Simulation summary

PBE+D3 run on monoclinic K3YF6 (P2_1/c) finished: volume of the conventional unit cell (Z = 2) = 376.6 Å³
LAK run on cubic CdSn3Te4 (Pm-3m) finished: volume of the unit cell = 267.4 Å³, number of atoms in the cell = 8
r²SCAN run on tetragonal PrYCu2O2S2 (P4mm) finished: cell volume V = 127.1 Å³, number of atoms in the cell = 8
r2SCAN+rVV10 run on rhombohedral Na2ClBr (R-3m) finished: unit cell volume (hexagonal axes) = 280.4 Å³, number of formula units Z = 3
GGA-PBEsol run on orthorhombic Rb2Au2Se3S (Amm2) finished: volume of the unit cell = 451.8 Å³, number of formula units Z = 2
HSE06 run on orthorhombic TiTa2Ru (Immm) finished: volume of the conventional unit cell (8 atoms) = 130.0 Å³
r2SCAN+rVV10 run on monoclinic Tl3ScCl6 (P2_1/c) finished: unit-cell volume (20 atoms) = 579.8 Å³
HSE06 run on cubic MgZn7Se8 (F-43m) finished: unit cell volume = 1508 Å³, number of formula units Z = 4
r²SCAN run on Pb2SnO6 (P42/mnm) finished: unit cell volume (18 atoms) = 241.0 Å³
r²SCAN run on orthorhombic Cr4Fe2AlGa (Pmmn) finished: unit-cell volume (16 atoms) = 181.8 Å³
GFN1-xTB (tight binding) run on GaAl2P3 (Cm) finished: unit cell volume (24 atoms) = 522.1 Å³
r²SCAN run on CaYPd6 (P4/mmm) finished: conventional cell volume = 137.3 Å³, number of atoms in the cell = 8